Simulation summary

trigonal Ag1 Ni2 Te3 in P-3m1, #164
functional: r2SCAN
states at the Fermi level: 0.22 per eV per atom

monoclinic Ba1 In4 in C2/m, #12
functional: r2SCAN
states at the Fermi level: 0.29 per eV per atom